Simulation summary

| Crystal | Symmetry | Theory | Root mean square Fermi velocity [10⁵ m/s] | Plasma frequency along the a axis [eV] | Drude plasma frequency for E ∥ b [eV] | Unscreened plasma frequency along c [eV] |
|---|---|---|---|---|---|---|
| IrTe2 | P-3m1 | DFT (r2SCAN) | 6.42 | 5.46 | 5.46 | 4.00 |
| theta-tantalum mononitride | - | DFT (r2SCAN) | 3.70 | 1.02 | 1.02 | 0.79 |